DFT results

| Crystal | Space group | Functional | Remark | Result |
|---|---|---|---|---|
| Ge2 In3 | P2/m | DFT-r2SCAN | - | conventional cell volume 517.2 Å³; number of formula units Z 4 |
| Cu4 La1 Sr1 | Immm | DFT-r2SCAN | - | conventional cell volume 255.5 Å³; number of formula units Z 2; volume per atom 21.29 Å³ |
| Ag1 Cu1 Se1 | P6₃/mmc | DFT (LDA) | - | conventional cell volume (Z = 2) 98.66 Å³ |
| Ga5 In1 Te6 | Cm | rev-vdW-DF2 | - | conventional cell volume (24 atoms) 751.0 Å³ |
| NaCl-type CaTe | - | RPBE | - | conventional cell volume (8 atoms) 273.3 Å³; volume per atom 34.16 Å³ |
| Mg2Y3Sc | P4/mmm | MACE-MPA-0 (machine-learned potential) | - | conventional cell volume (Z = 1) 168.5 Å³ |
| norsethite-type BaMn(CO₃)₂ | R3̄m | DFT-r2SCAN | - | conventional cell volume (hexagonal axes, 30 atoms) 383.4 Å³ |
| Cu2 Se3 | Cmc2₁ | r2SCAN+rVV10 | - | conventional cell volume 397.0 Å³; number of atoms in the cell 20; volume per atom 19.85 Å³ |
| PdSb2 | Fm-3m | DFT-r2SCAN | - | conventional cell volume (12 atoms) 286.4 Å³; volume per atom 23.87 Å³ |
| Co1 Cu1 Ti1 W1 | Pmmm | MACE-MPA-0 (machine-learned potential) | - | conventional cell volume (4 atoms) 53.92 Å³ |
| Br1 N1 Sn1 | R3̄m | rev-vdW-DF2 | - | conventional cell volume (hexagonal axes, 18 atoms) 345.9 Å³ |
| A15 Nb₃Al | Pm3̄n | revPBE+D3 | - | conventional cell volume 132.4 Å³; number of atoms in the cell 8 |
| Co1 Nb1 Ni3 Rh1 | R3m | DFT-PBEsol | not the ground state | conventional cell volume (hexagonal axes) 213.2 Å³; number of formula units Z 3 |
| Co2FeGa | Fm-3m | r2SCAN+D3 | - | conventional cell volume (Z = 4) 180.0 Å³ |
| Cu1 Ni2 Sc3 | P4/mmm | MACE-MPA-0 (machine-learned potential) | - | conventional cell volume 98.44 Å³; number of formula units Z 1 |
| Au1 Bi1 Sn1 | I4mm | DFT (LDA) | - | conventional cell volume (Z = 2) 143.6 Å³ |
| Ba(OH)₂·3H₂O | Pm | DFT-r2SCAN | - | conventional cell volume 136.9 Å³; number of formula units Z 1; volume per atom 9.780 Å³ |
| Au1 Ge1 Mn2 | P4/mmm | r2SCAN+rVV10 | - | conventional cell volume (4 atoms) 63.39 Å³ |
| CuC₂NH₂Br | P1̄ | rev-vdW-DF2 | - | conventional cell volume (Z = 2) 190.9 Å³ |
| Ag2 Cu3 Pt1 | R3m | EAM (force field) | - | conventional cell volume (hexagonal axes, 18 atoms) 255.6 Å³ |
| Co1 Fe4 Rh1 Si2 | P4̄m2 | DFT-r2SCAN | - | conventional cell volume (8 atoms) 91.12 Å³ |
| Al5 Ga3 N7 Sb1 | P3m1 | OFR2 | - | conventional cell volume (Z = 1) 204.2 Å³; volume per atom 12.76 Å³ |
| hexagonal diamond Si | P6₃/mmc | DFT-r2SCAN | - | conventional cell volume (4 atoms) 80.46 Å³; volume per atom 20.12 Å³ |
| S5 Sn4 | I4/m | DFT-HSE06 | - | conventional cell volume 439.7 Å³; number of atoms in the cell 18 |